DFT results

Formula & Space group & Case & Method & Remark & Result \\
\hline
Fe1 Nb1 Os1 Sb2 Ta1 & Pmm2 & - & DFT-r2SCAN & - & compression modulus 190 GPa \\
La2Pd3Si & Fmmm & - & DFT-r2SCAN & - & ΔHf -0.88 eV/atom \\
P63/mmc MoSe2(0001) covered by P63/mmc BN(0001) & - & - & r2SCAN+rVV10 with HSE06 band edges & - & valence band offset of BN with respect to MoSe2 -1.44 eV; conduction band offset of BN with respect to MoSe2 2.68 eV \\
C1 Cl2 N2 Sr2 & C2/m & electrons in the conduction band & HSE06+SOC & - & peak τ-scaled power factor σS²/τ at 300 K under the constraint abs(S) ≥ 100 μV K⁻¹ 2.9 ×10¹⁰ W/(m K² s); peak τ-scaled power factor σS²/τ at 600 K under the constraint abs(S) ≥ 100 μV K⁻¹ 8.0 ×10¹⁰ W/(m K² s); peak τ-scaled power factor σS²/τ at 900 K under the constraint abs(S) ≥ 100 μV K⁻¹ 19 ×10¹⁰ W/(m K² s) \\
Cd1 Cs1 P1 & P63/mmc & - & vdW-DF3-opt1 & - & shear modulus (VRH average) 20.25 GPa; isotropic Young's modulus in the Voigt–Reuss–Hill (VRH) scheme 50.28 GPa; elastic stiffness constant C11 81.03 GPa; elastic stiffness constant C12 30.00 GPa; elastic stiffness constant C13 11.36 GPa \\
Sr4Zn & Cmcm & - & DFT-r2SCAN & - & compression modulus 14 GPa \\
Ta3AlC2 MAX phase & - & - & DFT-PBEsol & - & density of states N(E) averaged over approximately EF ± 0.4 eV 0.195 states/eV per atom \\
NbW & Fd-3m & - & DFT-r2SCAN & - & density 13.72 g/cm³; ⟨dNN⟩ 2.792 Å; unit-cell parameter a 6.447 Å; shortest distance between tungsten and a neighbouring atom 2.792 Å \\
fluorite-type AuIn2 & - & under uniaxial strain of +1.5% in the [110] direction & CHGNet 0.3.0 (machine-learned potential) & without LO-TO splitting & highest phonon wavenumber at q = 0 (without LO–TO splitting) 75 1/cm \\
Ca1 Ge1 In2 Si1 & C2/m & - & DFT-PBEsol & - & mean atomic volume 24.0 Å³ per atom \\
Co2 Ga2 In3 Zr4 & P2/m & - & DFT-r2SCAN & - & 4d-projected electron count per Zr site in the occupied bands 3.1; occupied Zr 4d band centre relative to EF -2.14 eV; 3d-projected electron count per Co site in the occupied bands 7.8; occupied Co 3d band centre relative to EF -2.19 eV; 5s-projected electron count per In site in the occupied bands 1.1; occupied In 5s band centre relative to EF -5.90 eV \\
Li2 S6 Sc2 Si1 & Cc & - & DFT-PBEsol & - & wavenumber of the lowest-lying optical phonon at the Brillouin zone centre (negative if imaginary) 60.16 1/cm; average high-frequency dielectric constant 5.377; static refractive index n(0) averaged over directions 2.319 \\
Ag1 Si1 Yb1 & P-62m & - & DFT-r2SCAN & - & absolute value of the spin moment μS at the Yb site (SOC included) 0.25 μB; total spin magnetic moment with spin-orbit coupling 0.30 μB per formula unit \\
Ag3 C6 Co1 N6 & P-31m & neutral silver vacancy, simulation box of 32 atoms & SCAN+rVV10 & - & M_tot per cell 1 μB; largest single-site spin moment (m_max) 0.279 μB \\
AgGa5Se8 & C2 & - & DFT-r2SCAN & - & dNN(Ga–Se) 2.36 Å; dNN(Ag–Se) 2.59 Å \\
Bi1 P1 Se2 Y4 & P2/m & - & r2SCAN+rVV10 & - & unscreened Drude plasma frequency ħω_p 3.94 eV; lowest unscreened intraband plasma energy over electric-field directions 3.30 eV; energy of the lowest plasmon mode 1.54 eV; above-plasmon transparency window width 0.00 eV; solar absorptance at zero transmittance 60 %; fraction of daylight transmitted by a 10-nm-thick film 55 % \\